First-principles data

crystal, symmetry, system, theory, remark, result
Ir₅Nb₄Hf, No. 123, -, r²SCAN, -, C11 420 GPa; C12 147 GPa; C13 199 GPa; C33 451 GPa; C44 115 GPa; C66 52.2 GPa
CuBa₂O₂Se, No. 123, -, PBEsol+DMFT, -, highest long-lived on-site d-electron moment in the paramagnetic (PM) phase 0.008 μ_B; max. instantaneous d moment 0.311 μ_B; QP mass enhancement 1.001
ZnAg₂Pt₆, No. 69, +3.6% isotropic strain within the (001) plane, r²SCAN, -, calculated band gap 0.00 eV
titanite-type AlCaSiO₄F, -, Si monovacancy, r²SCAN with HSE06 band edges, -, transition level ε(+/2+) measured from the VBM 1.89 eV; transition level ε(+/2+) measured down from the CBM 5.38 eV; transition level ε(0/+) measured from the VBM 2.47 eV; transition level ε(0/+) measured down from the CBM 4.79 eV
BaSe₃ (001) surface, No. 113, "terminated by 2 Se, with Se beneath", r²SCAN+rVV10, -, calculated band gap energy at the crystal face 0.91 eV
ordered LaAgGe₀.₅Si₀.₅, No. 187, -, r²SCAN, -, "mean ε2 over 800–2500 nm (interband only, no Drude term) 21"
Mg2CdS3, Fdd2, "interstitial Mg, in the growth that favours it most", r²SCAN with HSE06 band edges, further charges may be stable, formation energy with the Fermi level at midgap 1.17 eV
Na3NpPu2Te6, C2/m, -, r²SCAN+rVV10, -, formation enthalpy -1.36 eV/atom
Al₅CuO₈, No. 216, -, r²SCAN, -, formation enthalpy -2.90 eV/atom
MnPb₂LiO₆, No. 146, -, HSE, -, calculated band gap 0.00 eV
Gd2Ni2O7, Fd-3m, "gap: HSE06, wavelength: 589, thickness: 500", "r²SCAN with independent particles and HSE06's gap, at long wavelengths", -, n(0) (IPA) 3.10; independent-particle birefringence Δn in the long-wavelength limit 0.001
AlCo₅Te₂, No. 139, -, r²SCAN, -, bulk elastic modulus 31 GPa